DFT results

Within r²SCAN+rVV10 shifted to the HSE06 gap, C24H30Cl2N2O6 (space group P-1) is found to have an onset of direct absorption at 1 per μm of 4.75 eV, a computed onset above band gap of 0.04 eV, an onset of direct absorption at 10 per μm of 4.77 eV, a direct absorption at 589 nm of 0.00 per μm and an efficiency of an ideal solar cell 0.5 μm thick by direct absorption of 0.0 %.
Within r²SCAN shifted to the HSE06 gap, SrAgF4 (space group I4/mcm) is found to have an onset of direct absorption at 1 per μm of 3.21 eV, a computed onset above band gap of 0.05 eV, an onset of direct absorption at 10 per μm of 3.21 eV, a direct absorption at 589 nm of 0.00 per μm and an efficiency of an ideal solar cell 0.5 μm thick by direct absorption of 0.7 %.